As1 Te2 in #62 was studied in r2SCAN+rVV10, where its absorption of a small sphere in water (400 to 700 nm) equals 13 μm²/μm³ and its absorption of a small sphere in water (700 to 1350 nm) equals 3.3 μm²/μm³.
Within r2SCAN+rVV10, Ag1 Se1 Y1 in #62 is found to have a calculated band gap of 0.00 eV.
fergusonite NdNbO4 was studied in r2SCAN, where its hole mass (at 2° from the normal to the ab plane) equals 1.4 m_e, its hole mass (at 2° from a) equals 2.0 m_e and its hole mass (along b) equals 8.0 m_e.
Ag1 Ir3 Sb4 Sr2 in #115 was studied in r2SCAN, where its states at Fermi level with spin-orbit coupling equals 0.49 per eV per atom.